DFT (r2SCAN) predicts that La4As2O4S5 (P1) (remark: signs depend on the cell's orientation) has an EO coefficient r11 of -4.50 pm/V, an EO coefficient r13 of -4.18 pm/V, an EO coefficient r22 of -3.03 pm/V, an EO coefficient r51 of -1.69 pm/V, an EO coefficient r63 of 1.66 pm/V and an EO coefficient r23 of 1.37 pm/V.
DFT (r2SCAN) gives MgZnCo4S8 (F-43m) (remark: signs depend on the cell's orientation) an EO coefficient r41 of -0.68 pm/V.
r²SCAN and r²SCAN+rVV10 predicts that GeAsP (P21) (remark: signs depend on the cell's orientation) has an EO coefficient r43 of -0.28 pm/V and an EO coefficient r22 of 0.03 pm/V.
DFT (r2SCAN) predicts that YBiCu2O2S2 (P4mm) (remark: signs depend on the cell's orientation) has an EO coefficient r51 of -14.1 pm/V, an EO coefficient r13 of -5.21 pm/V and an EO coefficient r33 of 4.33 pm/V.